First-principles data

| formula | space group | case | theory | result | measured |
|---|---|---|---|---|---|
| AgYSe₂ | P3m1, no. 156 | - | r2SCAN+rVV10 | electrons per atom (filled shells, Ag 4d) 9.8; band centre from the valence band top (filled shells, Ag 4d) -3.35 eV; electrons per atom (filled shells, Y 4d) 1.8; electrons per atom (filled shells, Se 4p) 4.8; band centre from the valence band top (filled shells, Se 4p) -2.45 eV | - |
| ScTbNa₂Se₄ | P2/m, no. 10 | - | r2SCAN | hole mass (along a) 0.47 m_e; hole mass (along b) 0.50 m_e; hole mass (normal to the ab plane) 4.0 m_e | - |
| r-BS | R-3m | at 600 K | r2SCAN+rVV10 | frequency below which heat is carried (50%) 167 cm-1; frequency below which heat is carried (90%) 291 cm-1 | - |
| CsN₂H₅ | Pnma, no. 62 | - | r2SCAN | energy above hull 0.0 meV/atom; cohesive energy 3.13 eV/atom; density 2.91 g/cm³ | - |
| Ag₂TlKCl₆ | R3, no. 146 | - | r2SCAN+rVV10 shifted to the HSE06 gap | calculated onset above band gap 0.22 eV; onset of direct absorption at 10 per μm 2.56 eV; direct absorption at 589 nm 0.85 per μm; efficiency of an ideal solar cell 0.5 μm thick by direct absorption 18.5 % | - |
| ZnS | P3m1 | +1.8% shear strain between [0001] and [1-100] | r2SCAN | lowest optical phonon at the zone centre (negative if imaginary) 33.75 cm⁻¹; mean electronic relative permittivity 5.410; long-wavelength refractive index (mean over directions) 2.326 | unstrained ZnS (phase not stated): electronic permittivity = 5.07 (300 K), refractive index = 2.37 (single value) |
| InZnCsBr₆ | P312, no. 149 | - | PBEsol | static dielectric constant 8.0 | - |
| HgAg₂SiTe₄ | I4̄2m, no. 121 | - | SevenNet-l3i5 (machine-learned potential) | shear modulus (Hill average) 12.10 GPa; Young's modulus (Hill average) 32.62 GPa; elastic constant C11 48.08 GPa; elastic constant C12 30.86 GPa; elastic constant C13 30.48 GPa; elastic constant C33 42.42 GPa | - |
| Ca2Ni3 | P-3m1 | - | HSE06 | lowest optical phonon at the zone centre (negative if imaginary) 80.55 cm⁻¹ | - |
| C₁₆H₁₀CoN₁₂ | C2/m, no. 12 | - | r2SCAN+rVV10 | formation energy 0.13 eV/atom | - |
| Ag₃PSe₄ | Pmn2₁, no. 31 | - | r2SCAN | energy above hull 2 meV/atom; cohesive energy 2.92 eV/atom; density 5.71 g/cm³ | - |
| NiCoLaAs₂ | P4/nmm, no. 129 | - | r2SCAN | site moments (La) -0.03 μB; site moments (Co) 1.11 μB | - |